Computed values

Task: estimate the r2SCAN meta-GGA result for ScHfCoZn in P4mm (remark: other calculations of this phase find no net moment).
Answer: net magnetic moment 0.72 μB per formula unit

Task: estimate the r2SCAN meta-GGA result for CaAgP in P-62m.
Answer: net magnetic moment 0.00 μB per formula unit

Task: estimate the r2SCAN meta-GGA result for Ti3WGe4Sb4 in P4/nmm.
Answer: net magnetic moment 0.00 μB per formula unit

Task: estimate the r²SCAN+U result for Ba2FeRuO6 in P-6m2.
Answer: net magnetic moment 0.00 μB per formula unit

Task: estimate the r2SCAN meta-GGA result for ScPtZn2 in Pmmn.
Answer: net magnetic moment 0.00 μB per formula unit

Task: estimate the r2SCAN meta-GGA result for Ru7Ir in P4/mmm (remark: another spin order may be lower).
Answer: net magnetic moment 6.90 μB per formula unit

Task: estimate the r2SCAN meta-GGA result for AcI3 in P6_3/m.
Answer: net magnetic moment 0.00 μB per formula unit

Q: What does r²SCAN+rVV10 give for LuScW2N6 in Pc?
A: The net magnetic moment is 0.00 μB per formula unit.

Q: What does r2SCAN meta-GGA give for RuNbO4 in Cmmm (remark: the magnetic order is undecided)?
A: The net magnetic moment is 1.15 μB per formula unit.

Task: estimate the r2SCAN meta-GGA result for TcRh in P-6m2.
Answer: net magnetic moment 0.00 μB per formula unit

Task: estimate the PBEsol+SOC result for HfMnPt2 in I4/mmm (remark: other calculations of this phase find no net moment).
Answer: net magnetic moment 3.67 μB per formula unit

Q: What does r²SCANh give for NiTa2F12 in P-1?
A: The net magnetic moment is 2.00 μB per formula unit.